Simulation summary

1. Fr2TlCuI6 (Fm-3m): r²SCAN+rVV10 energy above hull (E_hull) 22 meV/atom, density of states at the Fermi energy 0.38 per eV per atom, Sommerfeld constant without mass enhancement 9.0 mJ/(mol K²), density 6.10 g/cc, formation enthalpy with spin-orbit coupling -0.877 eV/atom
2. Sr(OH)2·H2O (Pmc21): r²SCAN+rVV10 vibrational contribution to the entropy at 50 K 8.0 J/(mol K), vibrational contribution to the entropy at 100 K 31.2 J/(mol K), vibrational contribution to the entropy at 200 K 79.2 J/(mol K), vibrational contribution to the entropy at 298 K 120.0 J/(mol K), vibrational contribution to the entropy at 600 K 211.2 J/(mol K), vibrational contribution to the entropy at 1000 K 289.6 J/(mol K)
3. Pt19Ge12 (C2): r²SCAN energy above hull (E_hull) 105 meV/atom, cohesive energy (E_coh) 5.32 eV/atom, density of states at the Fermi energy 0.30 per eV per atom, Sommerfeld constant without mass enhancement 21.7 mJ/(mol K²), density 14.75 g/cc, formation enthalpy with spin-orbit coupling -0.294 eV/atom
4. ScPSe2S2 (P-1): r²SCAN+rVV10 vibrational contribution to the entropy at 50 K 21.6 J/(mol K), vibrational contribution to the entropy at 100 K 60.6 J/(mol K), vibrational contribution to the entropy at 200 K 128.4 J/(mol K), vibrational contribution to the entropy at 298 K 178.2 J/(mol K), vibrational contribution to the entropy at 600 K 276.0 J/(mol K), vibrational contribution to the entropy at 1000 K 350.4 J/(mol K)
5. Co2Sb3(10-11) slab (R-3c), 7.9 Å thick film: PBEsol+DMFT γ_el 17.305 mJ/(mol K²)
6. MoIr (P4/mmm), same cell size and shape as VIr: PBEsol+DMFT γ_el 2.212 mJ/(mol K²)
7. YZrCo3Al (R3m): PBEsol+DMFT γ_el 16.122 mJ/(mol K²)
8. U3ScSb5 (P63/mcm): r²SCAN+rVV10 energy above hull (E_hull) 0.0 meV/atom, cohesive energy (E_coh) 4.79 eV/atom, density of states at the Fermi energy 0.59 per eV per atom, Sommerfeld constant without mass enhancement 12.51 mJ/(mol K²), density 9.73 g/cc, formation enthalpy with spin-orbit coupling -0.762 eV/atom